Computed values

At the HSE06 level, chlorine replacing oxygen in LiCuO [I4/mmm] shows an E(+/0) - E_VBM of 1.11 eV, an E_CBM - E(+/0) of 1.18 eV, an E(0/−) - E_VBM of 1.80 eV and an E_CBM - E(0/−) of 0.49 eV.

According to DD-RSH-CAM, a missing tellurium atom in Cu3Ga3Te4Se2 [C2] (4c (0.17, 0.26, 0.17)) (remark: further charges may be stable) has an E(0/2−) - E_VBM of 1.13 eV and an E_CBM - E(0/2−) of 0.54 eV.

According to HSE06, the sulfur–tantalum complex (S_O–Ta_Hf) in monoclinic hafnium oxide (remark: some electrons of S_O–Ta_Hf(-2) may be the host's own; a level of S_O–Ta_Hf may be missing) has an E(−/2−) - E_VBM of 5.61 eV and an E_CBM - E(−/2−) of 0.08 eV.

At the r2SCAN with HSE06 band edges level, magnesium replacing gallium in Ag2GaAlS4 [I-4] (remark: further charges may be stable) shows an E(0/−) - E_VBM of 0.60 eV and an E_CBM - E(0/−) of 2.11 eV.